| formula | symmetry | theory | cell volume V (hexagonal axes) [Å³] | number of atoms in the cell |
|---|---|---|---|---|
| Zr3TeSe2 | R32 | DFT (PBEsol) | 374.5 | 18 |